Compound; Space group; Theory; Result
HfO4Si; No. 65; revTPSS; cell volume V (Z = 2) 122.6 Å³
CaF2; No. 26; vdW-DF; "unit cell volume 89.07 Å³; number of formula units Z 2"
CdPb3Se4; No. 12; GFN1-xTB (tight binding); "unit cell volume 409.5 Å³; number of atoms in the cell 16"
Sc2Te3; No. 15; GGA-PBEsol; "volume of the conventional unit cell 500.3 Å³; number of formula units Z 4"
AgTe5; No. 2; r2SCAN+D4; "volume of the conventional unit cell 362.0 Å³; number of formula units Z 2; volume per atom 30.17 Å³"
KRbSe5; No. 8; N12; "volume of the unit cell 425.9 Å³; number of formula units Z 2"
Hf2NbO8Zr; No. 25; GGA-PBEsol; "cell volume V 129.1 Å³; number of formula units Z 1"
Br10OTa2Te4; No. 2; r2SCAN+rVV10; "unit cell volume 528.2 Å³; number of atoms in the cell 17"
Ca24Co5CrO36; P-3; r2SCAN+U; "unit cell volume 798.6 Å³; number of formula units Z 1"
WMoSTe2Se; Pm; rev-vdW-DF2; "volume of the unit cell 137.6 Å³; number of atoms in the cell 6; volume per atom 22.93 Å³"
Ga3AlN4; P3m1; r²SCAN; "conventional cell volume 89.42 Å³; number of formula units Z 1; volume per atom 11.18 Å³"
ordered InTe0.5S0.5; No. 166; GGA-PBE; cell volume (hexagonal axes, 12 atoms) 323.0 Å³